Compound  Space group  Case  experiment  Method  Remark  Result
LuCmSe3  Cmcm  -  -  r2SCAN+rVV10  -  Cm spin moment magnitude (with SOC) 6.59 μ_B
alpha-iron tetraphosphide  -  -  band gap = 0.32 eV (monoclinic, 300 K, thermal gap, twice the resistivity activation energy, resistivity vs temperature)  r2SCAN-L  -  calculated smallest direct gap 1.07 eV
barium magnesium iridium oxide (Ba3MgIr2O9)  P-3m1  -  -  r²SCAN  -  per-atom electron population of the occupied Ba(5p) states 5.9; band center ε_5p − EF of occupied Ba states -11.54 eV; per-atom electron population of the occupied Ir(5d) states 6.4; band center ε_5d − EF of occupied Ir states -4.70 eV; per-atom electron population of the occupied O(2p) states 5.1; band center ε_2p − EF of occupied O states -3.61 eV
IGZO  P2/m  Zn_Ga defect, ordered alloy phase  -  HSE  -  total magnetic moment in charge state +1 2 μ_B; total magnetic moment in charge state 0 1 μ_B; total magnetic moment in charge state -1 0 μ_B
AlSbSi  P3m1  (11-20)-plane biaxial strain: +3%  -  HSE  -  calculated band gap Eg 0.31 eV
ordered Mg0.5Zn0.5La (110)  P4/mmm  5.3 Å thick film  -  vdW-DF-cx  -  workfunction 2.22 eV
GaAl5O9  P-3  partner: Ni(111)  -  r²SCAN  -  work of adhesion at the interface with Ni(111) calculated with the r2SCAN functional 1.26 J/m^2
Y2Ir2Zn intermetallic  C2/c  -  -  r²SCAN  -  shear modulus 40.8 GPa; E-modulus 109 GPa; Poisson's ratio ν 0.34; density 10.3 g cm⁻³; incompressibility K 115 GPa; universal elastic anisotropy (AU) 0.71
VW3  Fm-3m  -  -  RPA@r2SCAN  -  formation enthalpy -0.07 eV/atom
LaMg2InSn intermetallic  I4mm  -  -  r²SCAN  -  mean imaginary part of the interband dielectric function from 800 to 2500 nm 29
holmium aluminum carbide (Ho3AlC3)  Pmma  (201)-oriented surface  -  r2SCAN+D4  -  surface energy 1.74 J/m^2
Ge2Mg6Si  Immm  hole transport  -  r2SCAN+SOC  The undoped crystal's own electrons and holes change the coefficient by 10 μV/K or more up to 10¹⁹ per cm³ at 600 K and up to 10²⁰ at 900 K, and the second set's often at heavier doping and lower temperature too. Those values, of which some even have their sign reversed, hang on the gap, and on giving electrons and holes the same relaxation time. r2SCAN usually makes a gap too narrow. HSE06 gives these bands a gap of 0.47 eV  thermoelectric power (TEP) at 600 K with doping of 1e+18 per cubic centimetre 113 uV/K; thermoelectric power (TEP) at 600 K with doping of 1e+19 per cubic centimetre 408 uV/K; thermoelectric power (TEP) at 600 K with doping of 1e+20 per cubic centimetre 244 uV/K; thermoelectric power (TEP) at 600 K with doping of 1e+21 per cubic centimetre 89 uV/K
Sr2Mg12Pt7 intermetallic  P-6  -  -  r²SCAN  -  average partial charge on strontium by Bader partitioning 1.39 e; average partial charge on magnesium by Bader partitioning 1.52 e; average partial charge on platinum by Bader partitioning -3.01 e
glassy SiO2/Bi2O3-doped HfO2 (16 mol% SiO2 and 6.4 mol% Bi2O3)  -  -  -  r²SCAN  a learned potential made the glass  zero-frequency dielectric constant 17.687
gallium scandium indium nitride (GaSc2In3N6)  P3m1  -  -  r2SCAN+rVV10  -  formation enthalpy -0.77 eV/atom
nickel manganese germanide (Ni2MnGe)  P4/mmm  -  -  r²SCAN  -  average partial charge on nickel by Bader partitioning -0.28 e; average partial charge on manganese by Bader partitioning 0.71 e; average partial charge on germanium by Bader partitioning -0.14 e
bismuth nickel manganese oxide  C2/c  -  -  r2SCAN+U  -  RMS atomic displacement (Mn, a axis, 298 K) 0.059 Å; √⟨u_b²⟩ of Mn at 298 K 0.057 Å; √⟨u_c²⟩ of Mn at 298 K 0.057 Å; RMS atomic displacement (O, a axis, 298 K) 0.086 Å; √⟨u_b²⟩ of O at 298 K 0.084 Å; √⟨u_c²⟩ of O at 298 K 0.087 Å
cobalt rhodium telluride (CoRhTe4)  P2/m  -  -  r2SCAN+rVV10  -  11 component of the elastic stiffness tensor in Voigt notation 53.8 GPa; 12 component of the elastic stiffness tensor in Voigt notation 32.7 GPa; 13 component of the elastic stiffness tensor in Voigt notation 34.0 GPa; 22 component of the elastic stiffness tensor in Voigt notation 122 GPa; 23 component of the elastic stiffness tensor in Voigt notation 59.3 GPa; 33 component of the elastic stiffness tensor in Voigt notation 124 GPa
Sr2Ru4GaGeAs2  Amm2  -  -  GGA-PBEsol  doubtful: it relaxed to a cell whose proportions differ from the given one's by over 8%  density of electronic states g(E) within roughly 0.4 eV on either side of the Fermi level 0.520 states/eV per atom; Hill shear modulus 57.19 GPa; E_VRH 142.5 GPa; highest Γ-point phonon frequency of the simulation cell 282.2 1/cm; formation energy referenced to the I4mm phases of SrRu2GeAs and SrRu2GaAs -1.743 meV atom⁻¹; Hill-averaged Poisson ratio 0.246
C9H9ClCuN5  P-1  (011) surface, ending in H over half a plane of H and C  -  r2SCAN+rVV10  -  direction-averaged surface stress (tensile positive) 0.1 N/m
magnesium gallium silicide (Mg2GaSi)  P2_1/m  -  -  r²SCAN  -  ε″ (interband, 3 eV) 37; ε″ (interband, 5 eV) 6.1
lanthanum yttrium copper germanide (LaYCu2Ge2)  P-3m1  -  -  r²SCAN  -  dip position in the reflection spectrum 450 nm; reflectance at the dip 36 %
BaSrSn2Se4  P2/m  -  -  r2SCAN+rVV10  -  ratio of bulk to shear moduli (K/G) 1.87; longitudinal wave speed cL 3.95 km/s; transverse elastic wave velocity vt 2.21 km/s; average sound velocity 2.46 km/s; characteristic Debye temperature Θ 235 K; minimum lattice contribution to the thermal conductivity 0.48 W/(m K)
mercury tin hydride (Hg3SnH4)  P-1  -  -  r²SCAN  -  volume-specific absorption cross-section σ_abs/V of a small sphere in H₂O (400–700 nm) 36 μm²/μm³; volume-specific absorption cross-section σ_abs/V of a small sphere in H₂O (700–1350 nm) 5.3 μm²/μm³